## PdRhSe2Br2 (C2/m)
r2SCAN+rVV10 results
crystal density: 6.25 g cm⁻³
energy above the convex hull of competing phases: 4 meV atom⁻¹
E_coh: 3.59 eV/atom